Mg5CaAs4 (#164), at 600 K
functional: r2SCAN
lattice thermal conductivity: 1.1 W/(m K)
isotopically pure lattice thermal conductivity: 1.1 W/(m K)
lattice thermal conductivity in 100 nm grains: 1.0 W/(m K)
lattice thermal diffusivity: 0.62 mm²/s
isochoric heat capacity: 1.83 MJ/(m³ K)
heat capacity weighted anharmonic linewidth percent of frequency: 7.4

Hf2Ru3Sb2 (R3m)
functional: r2SCAN
bulk modulus: 188 GPa

orthorhombic distrontium silicide, erbium-for-strontium substitution, site 4c at 0.15 0.25 0.58, in the growth that favours it most
functional: r2SCAN with HSE06 band edges
remark: further charges may be stable
formation energy with Fermi level at valence band top (charge +1): -0.43 eV
formation energy with Fermi level at valence band top (charge 0): 0.38 eV

Cr2ZnBaO8 (#148)
functional: r2SCAN
elastic constant (C15): -1.0 GPa

PtAgBa2O6 (#87)
functional: r2SCAN
shear modulus: 30.8 GPa
Young's modulus: 83.7 GPa
Poisson ratio: 0.36
density: 7.71 g/cm³
hydrostatic bulk modulus: 101 GPa
universal anisotropy index: 0.48

Sr3Ga3Ge2NbO14 (#150)
functional: r2SCAN
remark: signs depend on the cell's orientation
Pockels coefficient (r11): 0.60 pm/V
Pockels coefficient (r41): 0.13 pm/V

strontium yttrium tantalate (#14)
functional: r2SCAN
net moment: 0.00 μB/atom

Mn4CrTe8 (C2/m)
functional: r2SCAN+rVV10
states at the Fermi level per eV per atom of its element (Mn 3d): 0.16
states at the Fermi level per eV per atom of its element (Cr 3d): 0.29
states at the Fermi level per eV per atom of its element (Te 5s): 0.011
states at the Fermi level per eV per atom of its element (Te 5p): 0.40

B11 TiAg (P4/nmm)
functional: r2SCAN
vibrational free energy (50 K): 30 meV/atom
vibrational free energy (100 K): 26 meV/atom
vibrational free energy (200 K): 7 meV/atom
vibrational free energy (298 K): -23 meV/atom
vibrational free energy (600 K): -159 meV/atom
vibrational free energy (1000 K): -398 meV/atom

TaHf3KC3S2 (#160)
functional: r2SCAN
net moment: 0.00 μB/atom

CuRhAs (#129)
functional: r2SCAN
density: 9.57 g/cm³
cohesive energy: 4.24 eV/atom
states at Fermi level: 0.476 per eV per atom

MnRhAs2 (Pmc21), (011) surface, ending in As over MnRhAs
functional: r2SCAN
work function: 4.89 eV

PtC10N2H8Cl2F2 (#2)
functional: r2SCAN+rVV10
elastic constant (C24): -2.5 GPa
elastic constant (C25): -2.1 GPa
elastic constant (C26): -0.7 GPa
elastic constant (C34): -6.9 GPa
elastic constant (C35): -3.8 GPa
elastic constant (C36): -0.3 GPa

aluminum thiophosphate (#23)
functional: r2SCAN+rVV10
electron density of states mass: 1.2 m_e
effective density of conduction states at 300 K: 3.4e+19 per cm³
distance to the next conduction band: 1.19 eV
hole mass: 2.0 m_e
hole density of states mass: 3.1 m_e
effective density of valence states at 300 K: 1.4e+20 per cm³

Ir2B3 (#194)
functional: r2SCAN
remark: metallic, and in good metals electrons carry most of the heat
electronic thermal conductivity by Wiedemann Franz at 300 K (PBEsol + spin-orbit coupling): 13 W/(m K)
bulk over shear modulus: 2.71
longitudinal sound speed: 5.74 km/s
transverse sound speed: 2.86 km/s
mean sound speed: 3.20 km/s
Debye temperature: 441 K
minimum lattice thermal conductivity: 1.4 W/(m K)

spinel zinc thiochromite (#227)
functional: HSE06
calculated least direct gap: 1.81 eV

Re(0001) on TaN-ended Ta2N(−12−11) (ε-Fe2N structure)
functional: r2SCAN+rVV10
work of separation: 4.65 J/m²
work of adhesion (at most twice the metal's surface energy): 4.65 J/m²
contact angle: 63 degrees
spacing: 2.23 Å

antifluorite rubidium sulfide (#225)
functional: r2SCAN+rVV10
mean on site force constant (Rb): 31 N/m
mean on site force constant (S): 47 N/m

Na2KAsO4 (#121)
functional: HSE06
calculated least direct gap: 5.79 eV
calculated band gap with spin-orbit coupling: 5.53 eV

Ca2BaS3 (#164)
functional: r2SCAN+rVV10
energy above hull: 46 meV/atom
cohesive energy: 5.07 eV/atom
density: 3.36 g/cm³

TcCa3O6 (#148)
functional: r2SCAN
hole mass (in the ab plane): 6.3 m_e
hole mass (along c): 6.9 m_e

TaCs5O4F2 (#38)
functional: r2SCAN+rVV10
calculated band gap: 4.10 eV

SrBa2SbO6 (#225)
functional: r2SCAN
Curie temperature: 110 K
mean field temperature: 159 K
Curie Weiss temperature: 159 K
magnon bandwidth: 683 meV

ScMnCl6 (#5)
functional: r2SCAN+U+rVV10
field gradient Vzz (Mn): 5.45 ×10²¹ V/m²
field gradient's asymmetry (Mn): 0.04
quadrupole coupling size (Mn): 43.5 MHz
highest NQR line (Mn): 13.0 MHz
field gradient Vzz (Sc): -1.23 ×10²¹ V/m²
field gradient's asymmetry (Sc): 0.57